Formula, Space group, Functional, Remark, Result
ZnSeO4, Cmcm, DFT (r2SCAN), -, Cv (T = 50 K) 19.8 J/(mol K); Cv (T = 100 K) 50.4 J/(mol K); Cv (T = 200 K) 89.4 J/(mol K); Cv (T = 298 K) 110.4 J/(mol K); Cv (T = 600 K) 135.6 J/(mol K); Cv (T = 1000 K) 144.0 J/(mol K)
tetragonal Ni3Bi, I4/mmm, PBEsol+DMFT, -, Sommerfeld parameter γ 12.868 mJ/(mol K²)
tetragonal ZrTaRh2, P4/mmm, PBEsol+DMFT, -, Sommerfeld parameter γ 8.140 mJ/(mol K²)
amorphous Ge39Si17Se44, -, r²SCAN+rVV10, a learned potential made the glass, phonon entropy Sph (T = 300 K) 4.29 k_B per atom; zero-point energy 33.7 meV atom⁻¹